Calculated properties

At the Boltzmann equation in r2SCAN+U, with Pd's mass set to 195 level, CuPdO2 (space group Pmna, No. 53) (temperature: 300, mass of: Pd, mass: 195.0) shows a mean fractional linewidth ⟨Γ/ω⟩ at room temperature from the phonon BTE (r2SCAN+U, one element assigned a different mass) of 0.54 %, an interband tunnelling share of the lattice thermal conductivity at room temperature (Boltzmann equation, r²SCAN+U, modified mass for one element) of 0.20 %, a four-phonon scattering fraction for heat-carrying phonons at room temperature (BTE, r2SCAN+U, one element's mass changed) of 10.3 % and a phonon mean free path at 50% cumulative lattice thermal conductivity at room temperature (BTE, r2SCAN+U, one element's mass changed) of 190.2 nm.